DFT results

When rhombohedral Pu2Rh3Al (R-3m) is calculated with DFT-r2SCAN, the (ρλ)_max (worst transport axis) is 22.7 ×10⁻¹⁶ Ω m². When orthorhombic La3NiZn2 (Pnma) is calculated with DFT-r2SCAN, the (ρλ)_max (worst transport axis) is 30.1 ×10⁻¹⁶ Ω m². We ran DFT-r2SCAN on Hf2ZrCoIr2Al3 (Amm2) and found that its (ρλ)_max (worst transport axis) is 43.8 ×10⁻¹⁶ Ω m² and its degree of transport spin polarisation is -2 %. When monoclinic Sr4Ir2Ga3 (C2/m) is calculated with DFT-r2SCAN, the (ρλ)_max (worst transport axis) is 42.4 ×10⁻¹⁶ Ω m².